Simulation summary

r²SCAN run on AuIrTi [Cmcm] finished: field gradient Vzz (Ti) = 2.16 ×10²¹ V/m², field gradient's asymmetry (Ti) = 0.33, quadrupole coupling size (Ti) = 12.9 MHz, highest NQR line (Ti) = 2.73 MHz